{"formula": "Gd2CrSbO7", "sg": "Imma", "xc": "r2SCAN+U", "local magnetic moment on Cr [μ_B]": 2.49}
{"formula": "Nb2GeAs3", "sg": "P-4m2, no. 115", "xc": "PBEsol+DMFT", "maximum dynamically screened moment of a d shell in the paramagnetic state [μ_B]": 0.058, "largest unscreened (instantaneous) d-shell local moment [μ_B]": 1.711, "quasiparticle mass enhancement": 1.064}